Simulation summary

Compound  Space group  Case  Method  Remark  Result
Li2BrClF8  No. 81  -  PBEsol  -  average high-frequency dielectric constant 2.232; direction-averaged n(0) 1.494; birefringence Δn (n_e − n_o) -0.275
MgZrIrIn  No. 216  -  PBEsol  doubtful  average high-frequency dielectric constant 20.33; direction-averaged n(0) 4.509
Rb4AuICl2  No. 10  -  PBEsol  -  average high-frequency dielectric constant 2.875; direction-averaged n(0) 1.696
Cs2AgAs  No. 63  (001)-plane biaxial strain: +1.5%  PBEsol  doubtful  average high-frequency dielectric constant 7.350; direction-averaged n(0) 2.711
RbMg4SbBi2  No. 123  -  r²SCAN  doubtful: two programs disagree under PBEsol  average high-frequency dielectric constant 8.667; direction-averaged n(0) 2.944
CsYLuF7  No. 38  -  AK13  -  average high-frequency dielectric constant 2.107; direction-averaged n(0) 1.451
Rb2ZrClI3Br2  Cm  +3% uniaxial strain along [001], other dimensions held  r²SCAN+D3(BJ)  -  average high-frequency dielectric constant 3.355; direction-averaged n(0) 1.832
IrSbP  No. 14  +3% equibiaxial strain in (001), other strain components zero  r²SCAN  doubtful  average high-frequency dielectric constant 19.43; direction-averaged n(0) 4.408
Zn3InAlSe5S  No. 146  -  r²SCAN  -  average high-frequency dielectric constant 6.081; direction-averaged n(0) 2.466
Rb2CaMgAs2  No. 115  -  PBEsol  doubtful  average high-frequency dielectric constant 6.577; average lattice thermal conductivity at 300 K 1.487 W/(m K); 300 K lattice thermal conductivity (LTC) transverse to the c axis 1.757 W/(m K); phonon thermal conductivity along the c-axis at 300 K 0.946 W/(m K); average lattice thermal conductivity of the isotopically pure crystal at 300 K 1.500 W/(m K); direction-averaged n(0) 2.564
lithium metavanadate (LiVO3)  No. 8  -  PBEsol+U  -  average high-frequency dielectric constant 2.891; direction-averaged n(0) 1.700
Y2AgAuS4  No. 6  -  r²SCAN  -  average high-frequency dielectric constant 6.897; direction-averaged n(0) 2.626